When the Ag2Cu(NO3)4(100) surface in P-1, triclinic (top layer a half-occupied layer of O, then NO (out of NO3) and O and, on the other side, top layer 2 O (out of NO3), then NO, a half-occupied layer of O and N) is calculated with r2SCAN, the averaged surface energy E_surf is 0.20 J/m^2 and the mean tensile surface stress averaged over in-plane directions is 0.3 N/m.
When the (311) surface of YMgNi4 in F-43m (ending in half a plane of Ni over Y and, on the other side, ending in half a plane of Ni over Mg) is calculated with r2SCAN, the averaged surface energy E_surf is 1.82 J/m^2 and the mean tensile surface stress averaged over in-plane directions is 1.7 N/m.
We ran r2SCAN on the SmAg2Si2(101) surface in I4/mmm, tetragonal (top layer Sm, then Ag and, on the other side, top layer Ag, then Si) and found that its averaged surface energy E_surf is 1.43 J/m^2 and its mean tensile surface stress averaged over in-plane directions is 0.6 N/m.
When the MgTiCo4(100) surface in F-43m, cubic (top layer Mg, then 2 Co and, on the other side, top layer 2 Co, then Ti) is calculated with r2SCAN, the averaged surface energy E_surf is 2.17 J/m^2 and the mean tensile surface stress averaged over in-plane directions is 2.1 N/m.